{"formula": "Mg2SeS", "sg": "Pca2_1, No. 29", "case": "2 + 2 superlattice", "xc": "DFT-r2SCAN", "volume per atom [Å^3/atom]": 24.3}
{"formula": "YCoSn", "sg": "Pnma", "xc": "DFT-r2SCAN", "volume per atom [Å^3/atom]": 21.1}
{"formula": "Pb8S3SeTe4", "sg": "R-3m", "xc": "rev-vdW-DF2", "volume per atom [Å^3/atom]": 32.0}
{"formula": "Cu2SiSe3", "sg": "Imm2, No. 44", "xc": "optB86b-vdW", "volume per atom [Å^3/atom]": 21.0}
{"formula": "Mg3Rh8B6", "sg": "Fmmm, No. 69", "xc": "DFT-r2SCAN", "volume per atom [Å^3/atom]": 12.6}
{"formula": "Mg6IrBi2", "sg": "P-62m", "xc": "DFT-r2SCAN", "volume per atom [Å^3/atom]": 22.9}
{"formula": "Na2ZnTiS4", "sg": "I-4, No. 82", "xc": "DFT-r2SCAN", "volume per atom [Å^3/atom]": 23.9}
{"formula": "AgCo4Ni3", "sg": "P3m1, No. 156", "case": "-2.25% biaxial strain in the (0001) plane", "xc": "MACE-MPA-0 (machine-learned potential)", "volume per atom [Å^3/atom]": 11.5}